Q: What does r2SCAN+U+rVV10 give for monoclinic MnInGaBr4 (P21/m, No. 11)?
A: The Curie–Weiss θ is -6.3 K.

Q: What does DFT-r2SCAN give for VIrSi (Pnma)?
A: The Curie–Weiss θ is -350 K and the spin-wave bandwidth is 280 meV.

Q: What does DFT-r2SCAN give for YTi2Ga4 (I4/mmm)?
A: The Curie–Weiss θ is 269 K.

Q: What does r2SCAN+U give for triclinic BaSrLaWO6 (P-1, No. 2)?
A: The Curie–Weiss θ is 6.8 K.